DFT results

Crystal	Space group	Functional	net magnetisation per formula unit [μB]
Mg2HgZnTe4 (magnesium mercury zinc telluride)	I-4	r2SCAN+rVV10	0.00